{"formula": "Ga₄NP₃", "sg": "#156", "xc": "GFN1-xTB (tight binding)", "unit cell volume (8 atoms) [Å³]": 162.6}
{"formula": "NiTe5", "sg": "P2/m", "xc": "PET-OMat-S (machine-learned potential)", "unit cell volume (Z = 1) [Å³]": 175.1, "volume per atom [Å³]": 29.19}
{"formula": "PdAu", "sg": "#221", "xc": "MACE-MPA-0 (machine-learned potential)", "unit cell volume [Å³]": 33.75, "number of atoms in the cell": 2}
{"formula": "Mg2In7", "sg": "P-31m", "xc": "r²SCAN", "unit cell volume [Å³]": 224.6, "number of formula units Z": 1}
{"formula": "antiperovskite Ti3InC", "sg": "Pm-3m", "xc": "GGA-PBEsol", "unit cell volume [Å³]": 74.04, "number of atoms in the cell": 5, "volume per atom [Å³]": 14.81}
{"formula": "Na₃Bi₂ScS₆", "sg": "#12", "xc": "r²SCAN", "unit cell volume [Å³]": 544.3, "number of formula units Z": 2}
{"formula": "PbB₂Te₄", "sg": "#97", "xc": "GGA-PBEsol", "unit cell volume [Å³]": 368.1, "number of atoms in the cell": 14}
{"formula": "RaRhCuH₆", "sg": "#14", "xc": "r²SCAN", "unit cell volume (Z = 4) [Å³]": 401.0}
{"formula": "Hf2Rh3Pt3B2", "sg": "P4mm", "xc": "GGA-PBE", "unit cell volume [Å³]": 148.3, "number of formula units Z": 1, "volume per atom [Å³]": 14.83}
{"formula": "CuCoS₂", "sg": "#11", "xc": "SevenNet-0 (machine-learned potential)", "unit cell volume (Z = 2) [Å³]": 132.7}
{"formula": "Be₂Si₂C₃", "sg": "#119", "xc": "r²SCAN+rVV10", "unit cell volume [Å³]": 122.2, "number of atoms in the cell": 14}
{"formula": "CaYMg₆", "sg": "#38", "xc": "r²SCAN", "unit cell volume [Å³]": 414.7, "number of formula units Z": 2}